Q: What does DFT-r2SCAN give for CuZr3N (space group Cmcm)?
A: The formation energy from the elements is -0.9 eV per atom.

Task: estimate the r2SCAN+rVV10 result for NpRhRbS3 (space group P2_1/m).
Answer: calculated electronic band gap 0.0 eV

Task: estimate the r2SCAN shifted to the HSE06 gap result for Mg2CoH4 (space group Cmcm).
Answer: calculated absorption onset energy minus bandgap 0.21 eV, lowest photon energy with direct absorption coefficient α_dir ≥ 10 μm⁻¹ 2.05 eV, 589 nm absorption coefficient due to k-conserving transitions 12 per μm and maximum theoretical PV efficiency for a 0.5-micrometer-thick absorber (direct absorption only) 25.7 %

Task: estimate the r2SCAN+rVV10 with HSE06 band edges result for CdGeAs2(100) deposited on YInO3(11-20).
Answer: VBO (film − the substrate) 2.81 eV and CBO (film − the substrate) -0.31 eV

Q: What does DFT-r2SCAN give for ScPd2Si2 (space group I4/mmm)?
A: The mean Bader atomic volume of scandium is 11.8 Å^3, the mean Bader atomic volume of palladium is 18.5 Å^3 and the mean Bader atomic volume of silicon is 15.6 Å^3.

Q: What does DFT-r2SCAN give for a (001)-oriented RuNiHf2Sb2 surface (space group I-42d) (Hf2Sb2-terminated, with NiRu beneath, from the bulk band edges)?
A: The conduction band minimum below the vacuum level is 3.2 eV.

Q: What does r2SCAN+rVV10 give for AgIn3As2S2 (space group P-4m2) (at 300 K)?
A: The κ-weighted median phonon group velocity for transport along the most conductive direction is 1.3 km/s and the median lifetime of heat-carrying phonons along the direction of highest thermal conductivity is 8.1 ps.

Q: What does DFT-r2SCAN give for GaPd5Mg4 (space group P4/mmm)?
A: The CIELAB lightness is 83, the CIELAB a* is 1, the CIELAB b* (+ yellow, − blue) is 15 and the C*ab is 15.

Task: estimate the DFT-r2SCAN result for Sn7In15Mg9BiN32 (space group Cm).
Answer: formation energy from the elements -0.3 eV per atom

Q: What does DD-r2SCANH with spin-orbit coupling give for Li3Nb3TeO12 (space group P1)?
A: The DD-r2SCANH minimum direct gap minus fundamental gap is 0.03 eV.

Task: estimate the DFT-PBEsol result for CdCa2Sr (space group P4mm).
Answer: lowest ω_opt(Γ) (< 0 if imaginary) 76.97 cm-1, basal-plane ρe-ph at room temperature 26.14 μΩ-cm, phonon-induced electrical resistivity in the c direction at room temperature 22.98 μΩ-cm, dimensionless electron–phonon coupling λel-ph 0.266 and electron mean free path at room temperature 7.901 nm

Task: estimate the DFT-r2SCAN result for TlCu2O2 (space group Imma).
Answer: stiffness coefficient c11 122 GPa, stiffness coefficient c12 26.0 GPa, stiffness coefficient c13 62.4 GPa, stiffness coefficient c22 81.0 GPa, stiffness coefficient c23 47.0 GPa and stiffness coefficient c33 100 GPa

Q: What does DFT-r2SCAN give for a (100)-oriented BeHg2Te3 surface (space group Imm2)?
A: The surface energy is 0.2 J/m².

Task: estimate the DFT-r2SCAN result for CoNi5 (space group Amm2).
Answer: resistivity–mean free path product along the worst axis 9.20 ×10⁻¹⁶ Ω m² and spin polarization P of the electric current 62 %

Task: estimate the DFT-r2SCAN result for Cu3Ag6F14 (space group P3).
Answer: spontaneous magnetization 0.18 T and spin polarization at the Fermi level -100 %

Task: estimate the r2SCAN+SOC result for MgNaP (space group P4/nmm).
Answer: r2SCAN band gap with spin-orbit coupling 2.29 eV

Task: estimate the r2SCAN+U result for VO2 (space group C2/c).
Answer: density 4.57 g/cm^3 and decomposition energy (negative if stable) 90 meV atom⁻¹
In experiments on VO2 (monoclinic, P21/c), the density is 4.65 g/cm³ (X-ray density).

Task: estimate the r2SCAN+rVV10 result for CuPdBa2P2 (space group P-6m2).
Answer: average volume per atom 24 Å3/atom

Task: estimate the DFT-r2SCAN result for CuGd2O4 (space group I4/mmm).
Answer: density 8.22 g/cm^3, decomposition energy (negative if stable) 3 meV atom⁻¹ and E_coh per atom 6.20 eV per atom

Q: What does DFT-r2SCAN give for ZrRuPdGa (space group I-4m2)?
A: The formation energy from the elements is -0.7 eV per atom.

Task: estimate the DFT-r2SCAN result for RhPt2ZnO6 (space group Cmmm) (remark: metallic, and in good metals electrons carry most of the heat).
Answer: Pugh ratio (K/G) 3.03, longitudinal sound velocity vL 5.66 km/s, transverse speed of sound 2.71 km/s, vm 3.05 km/s, Debye temperature TD 407 K and amorphous limit of the lattice thermal conductivity 1.2 W/(m K)

Q: What does r2SCAN+U shifted to the HSE06 gap give for Cr3GaLi4O8 (space group P2/m)?
A: The long-wavelength refractive index is 1.96, the electronic dielectric constant is 3.85, the index of refraction at 589 nm is 2.00, the static electronic birefringence is 0.121, the refractive-index anisotropy at 589 nm is 0.132 and the Abbe number (νd) is 40.

Q: What does DFT-r2SCAN give for TiHf5Ba6O18 (space group Cmmm)?
A: The electronic dielectric constant is 4.56, the wavenumber of the softest optical phonon is -18 cm-1 and the highest zone-centre phonon wavenumber with the longitudinal-optical (LO) correction is 817 cm-1.

Task: estimate the DFT-r2SCAN result for Ca3AgAu6Ge4 (space group Imm2).
Answer: modulus of rigidity (G) 23.5 GPa, modulus of elasticity in tension 64.9 GPa, ν 0.38, density 10.1 g/cm^3, bulk modulus (K) 87.7 GPa and universal elastic anisotropy index 0.66